C5H5N6NaO [No. 14] by r2SCAN+rVV10 → C 2p orbital occupancy per atom 2.6, mean energy of the filled carbon 2p states measured from the valence band edge -5.12 eV, O 2p orbital occupancy per atom 5.1, mean energy of the filled oxygen 2p states measured from the valence band edge -3.23 eV, N 2p orbital occupancy per atom 3.5, mean energy of the filled nitrogen 2p states measured from the valence band edge -3.40 eV
Au4PdMn [No. 12] by r2SCAN → Mn 3d orbital occupancy per atom 5.4, DOS-weighted average of E − EF over occupied Mn 3d states -3.54 eV, Pd 4d orbital occupancy per atom 9.5, DOS-weighted average of E − EF over occupied Pd 4d states -2.39 eV, Au 5d orbital occupancy per atom 9.7, DOS-weighted average of E − EF over occupied Au 5d states -4.53 eV
VTeS [No. 12] by r2SCAN+rVV10 → S 3p orbital occupancy per atom 4.5, DOS-weighted average of E − EF over occupied S 3p states -3.93 eV
CuAgCs2Br4Cl2 [No. 139] by r2SCAN+U+rVV10 → Br 4p orbital occupancy per atom 5.5, DOS-weighted average of E − EF over occupied Br 4p states -2.10 eV, Cl 3p orbital occupancy per atom 5.6, DOS-weighted average of E − EF over occupied Cl 3p states -2.03 eV
SnGe2As4 [No. 111] by r2SCAN+rVV10 → As 4s orbital occupancy per atom 1.7, mean energy of the filled arsenic 4s states measured from the valence band edge -10.44 eV, As 4p orbital occupancy per atom 3.4, mean energy of the filled arsenic 4p states measured from the valence band edge -2.99 eV
C10H6I2 [No. 9] by r2SCAN+rVV10 → C 2p orbital occupancy per atom 3.0, H 1s orbital occupancy per atom 0.6, mean energy of the filled hydrogen 1s states measured from the valence band edge -6.16 eV, I 5p orbital occupancy per atom 5.0, mean energy of the filled iodine 5p states measured from the valence band edge -2.50 eV
Gd4SiCl6 [Pbam] by r2SCAN+rVV10 → Cl 3p orbital occupancy per atom 5.4, DOS-weighted average of E − EF over occupied Cl 3p states -5.69 eV
Pb3TiO6 [Cmc21] by r2SCAN → Pb 6s orbital occupancy per atom 1.5, mean energy of the filled lead 6s states measured from the valence band edge -5.97 eV, Pb 6p orbital occupancy per atom 0.9, mean energy of the filled lead 6p states measured from the valence band edge -3.29 eV, Ti 3d orbital occupancy per atom 2.1, mean energy of the filled titanium 3d states measured from the valence band edge -2.82 eV
CaAl2Si3O10·3H2O [Cc] by r2SCAN → Al 3p orbital occupancy per atom 0.7, mean energy of the filled aluminum 3p states measured from the valence band edge -3.25 eV, H 1s orbital occupancy per atom 0.3, mean energy of the filled hydrogen 1s states measured from the valence band edge -6.27 eV, Si 3p orbital occupancy per atom 0.9, mean energy of the filled silicon 3p states measured from the valence band edge -3.96 eV
Cu5Pd [No. 38] by r2SCAN → Pd 4d orbital occupancy per atom 9.5, DOS-weighted average of E − EF over occupied Pd 4d states -3.10 eV, Cu 3d orbital occupancy per atom 9.8, DOS-weighted average of E − EF over occupied Cu 3d states -2.79 eV
Ni14TiMg [No. 123] by r2SCAN → Ti 3d orbital occupancy per atom 3.0, DOS-weighted average of E − EF over occupied Ti 3d states -2.73 eV, Ni 3d orbital occupancy per atom 8.8, DOS-weighted average of E − EF over occupied Ni 3d states -2.23 eV
Al2EuSi2 [No. 164] by r2SCAN → Eu 5d orbital occupancy per atom 1.7, DOS-weighted average of E − EF over occupied Eu 5d states -3.18 eV, Eu 4f orbital occupancy per atom 6.8, DOS-weighted average of E − EF over occupied Eu 4f states -0.31 eV, Al 3p orbital occupancy per atom 1.9, DOS-weighted average of E − EF over occupied Al 3p states -4.41 eV
TaInCaO5 [No. 15] by r2SCAN → In 5s orbital occupancy per atom 0.5, mean energy of the filled indium 5s states measured from the valence band edge -4.96 eV, In 5p orbital occupancy per atom 0.7, mean energy of the filled indium 5p states measured from the valence band edge -2.94 eV, Ta 5d orbital occupancy per atom 2.3, mean energy of the filled tantalum 5d states measured from the valence band edge -3.54 eV
Al4Pd13Y6 [No. 229] by r2SCAN → Y 4d orbital occupancy per atom 1.9, DOS-weighted average of E − EF over occupied Y 4d states -2.75 eV, Pd 4d orbital occupancy per atom 9.3, DOS-weighted average of E − EF over occupied Pd 4d states -3.57 eV, Al 3p orbital occupancy per atom 2.1, DOS-weighted average of E − EF over occupied Al 3p states -3.37 eV
C10H12N2O5 [P21] by r2SCAN+rVV10 → N 2p orbital occupancy per atom 3.5, mean energy of the filled nitrogen 2p states measured from the valence band edge -4.65 eV
Ni9IrZn2 [P4/mmm] by r2SCAN → Ni 3d orbital occupancy per atom 8.9, DOS-weighted average of E − EF over occupied Ni 3d states -2.06 eV, Ir 5d orbital occupancy per atom 8.1, DOS-weighted average of E − EF over occupied Ir 5d states -3.68 eV, Zn 3d orbital occupancy per atom 10, DOS-weighted average of E − EF over occupied Zn 3d states -7.31 eV
RuCaF6 [No. 12] by r2SCAN+rVV10 → Ru 4d orbital occupancy per atom 5.6, mean energy of the filled ruthenium 4d states measured from the valence band edge -3.98 eV, F 2p orbital occupancy per atom 5.6, mean energy of the filled fluorine 2p states measured from the valence band edge -4.77 eV
Na2UO5B [No. 63] by r2SCAN+U → U 6d orbital occupancy per atom 1.7, mean energy of the filled uranium 6d states measured from the valence band edge -4.63 eV, U 5f orbital occupancy per atom 2.7, mean energy of the filled uranium 5f states measured from the valence band edge -1.71 eV, B 2p orbital occupancy per atom 1.1, mean energy of the filled boron 2p states measured from the valence band edge -5.95 eV
MgHfAu4 [C2/m] by r2SCAN → Hf 5d orbital occupancy per atom 3.2, DOS-weighted average of E − EF over occupied Hf 5d states -3.17 eV, Au 5d orbital occupancy per atom 9.7, DOS-weighted average of E − EF over occupied Au 5d states -4.97 eV
Cu3O2(BO3) [P21/c] by r2SCAN → Cu 3d orbital occupancy per atom 9.2, mean energy of the filled copper 3d states measured from the valence band edge -2.67 eV, B 2p orbital occupancy per atom 1.0, mean energy of the filled boron 2p states measured from the valence band edge -6.09 eV, O 2p orbital occupancy per atom 5.0, mean energy of the filled oxygen 2p states measured from the valence band edge -4.35 eV
VRuSrO6 [No. 143] by r2SCAN → Ru 4d orbital occupancy per atom 5.5, mean energy of the filled ruthenium 4d states measured from the valence band edge -4.23 eV, V 3d orbital occupancy per atom 2.8, mean energy of the filled vanadium 3d states measured from the valence band edge -4.27 eV, O 2p orbital occupancy per atom 4.8, mean energy of the filled oxygen 2p states measured from the valence band edge -3.21 eV
La2Rh3Al9 [Cmcm] by r2SCAN → La 5d orbital occupancy per atom 2.6, DOS-weighted average of E − EF over occupied La 5d states -2.28 eV, La 4f orbital occupancy per atom 0.2, DOS-weighted average of E − EF over occupied La 4f states -1.72 eV, Rh 4d orbital occupancy per atom 8.4, DOS-weighted average of E − EF over occupied Rh 4d states -2.75 eV
Pd6La2BAs [No. 166] by r2SCAN → B 2p orbital occupancy per atom 2.5, DOS-weighted average of E − EF over occupied B 2p states -4.42 eV, As 4s orbital occupancy per atom 1.5, DOS-weighted average of E − EF over occupied As 4s states -11.79 eV, As 4p orbital occupancy per atom 3.8, DOS-weighted average of E − EF over occupied As 4p states -3.66 eV
LaAg3Au [P21/m] by r2SCAN → Au 5d orbital occupancy per atom 9.6, DOS-weighted average of E − EF over occupied Au 5d states -4.81 eV